| Formula | Symmetry | Case | Method | Remark | Result |
|---|---|---|---|---|---|
| MnPo | F-43m | - | HSE06+D3 | - | calculated lowest direct bandgap 2.25 eV; calculated fundamental gap including spin–orbit effects 1.82 eV; ρ 6.57 g/cm^3 |
| LaAg12 | I4/mmm | - | DFT (r2SCAN) | - | C_abs/V of a small sphere in water (400–700 nm) 34 μm²/μm³; C_abs/V of a small sphere in water (700–1350 nm) 2.6 μm²/μm³ |
| Li2Se(111) grown on cubic HfO2(111) | - | - | r2SCAN+rVV10 | - | work of separation per unit area 0.440 J m⁻²; shortest interatomic distance across the interface 1.91 Å; interface dipole -0.140 eV |
| NiPtZn6 | P4/mmm | 1 + 1 superlattice | PET-OMat-S (machine-learned potential) | - | ΔEf -0.28 eV atom⁻¹ |
| copper barium tin sulfide | P3121 | - | r2SCAN with HSE06 band edges | - | p-type pinning level above the valence band edge -0.08 eV; n-type doping limit below the CBM 0.33 eV |
| Y3TiPd12 | P4/mmm | - | DFT (r2SCAN) | - | ΔEf -0.82 eV atom⁻¹ |
| Er3GaS6 | Cmc21 | at 300 K | DFT (r2SCAN) | - | lattice thermal conductivity κL in the a direction 3.5 W m-1 K-1; lattice thermal conductivity along [010] 2.5 W m-1 K-1; c-axis phonon thermal conductivity kph 3.7 W m-1 K-1 |
| Hf4ZrCN4 | I4mm | neutral C interstitial, 50-atom cell | DFT (r2SCAN) | - | mean density of states in a window of roughly ±0.4 eV centred on EF 0.250 states/eV per atom |
| YPd2Al5 | Immm | - | DFT (r2SCAN) | - | ωp 5.22 eV; root-mean-square Fermi velocity 8.58 ×10⁵ m/s; figure of merit ρ0λ 15.9 ×10⁻¹⁶ Ω m²; plasma frequency along the direction where it is lowest 4.88 eV; ħω_p (max) 5.45 eV; best-axis ρλ 14.4 ×10⁻¹⁶ Ω m² |
| Zn3InAlSe6 | R3 | - | hybrid DFT (HSE06) | - | calculated VBM–CBM gap 2.31 eV |
| CaP4 | P21/c | - | hybrid DFT (HSE06) | - | calculated lowest direct bandgap 1.71 eV; calculated fundamental gap including spin–orbit effects 1.08 eV |
| Sc2TeS2 | Immm | Cl_{S} center | r2SCAN+rVV10 with HSE06 band edges | further charges may be stable | E(1+/0) - E_VBM 1.50 eV; E_CBM - E(1+/0) 0.03 eV |